{"compound": "Zr2AgC", "space_group": "R-3m, no. 166", "method": "r2SCAN meta-GGA", "states at the Fermi level per eV per atom of its element (Zr 4d)": 0.84, "states at the Fermi level per eV per atom of its element (Ag 4d)": 0.068, "states at the Fermi level per eV per atom of its element (C 2p)": 0.10}
{"compound": "pyrochlore In2Ge2O7", "method": "r2SCAN meta-GGA", "electrons per atom (filled shells, In 5s)": 0.6, "band centre from the valence band top (filled shells, In 5s) [eV]": -5.33, "electrons per atom (filled shells, In 5p)": 0.7, "band centre from the valence band top (filled shells, In 5p) [eV]": -3.53, "electrons per atom (filled shells, Ge 4s)": 0.6, "band centre from the valence band top (filled shells, Ge 4s) [eV]": -7.60}
{"compound": "Ba4Ni", "space_group": "Fdd2", "system": "-1% biaxial strain in the (001) plane", "method": "WC", "density of states within about 0.2 eV of the Fermi level [states/eV per atom]": 0.813}
{"compound": "Y3SbO7", "space_group": "Cmcm, no. 63", "method": "GW (G0W0 from r2SCAN)", "computed least direct gap [eV]": 5.77, "quasiparticle weight at valence top": 0.78, "quasiparticle weight at conduction bottom": 0.83, "computed band gap with spin-orbit coupling [eV]": 5.51, "computed least direct gap with spin-orbit coupling [eV]": 5.77}
{"compound": "CaCuAl4", "space_group": "Cmcm, no. 63", "method": "r2SCAN meta-GGA", "interband ε2 (0.5 eV)": 72, "interband ε2 (0.75 eV)": 53, "interband ε2 (1 eV)": 39, "interband ε2 (1.25 eV)": 33, "interband ε2 (1.5 eV)": 29, "interband ε2 (2 eV)": 33}
{"compound": "GaP", "space_group": "P6_3/mmc, no. 194", "method": "HSE06 hybrid DFT", "density of states within about 0.2 eV of the Fermi level [states/eV per atom]": 0.253, "mean Fermi velocity [10⁵ m/s]": 8.788}
{"compound": "PdInF6", "space_group": "P-1", "method": "r2SCAN meta-GGA", "isochoric specific heat at 298 K [J/(g K)]": 0.503}
{"compound": "Y2NI3", "space_group": "C2/m, no. 12", "method": "r2SCAN+rVV10", "formation energy [eV per atom]": -1.72}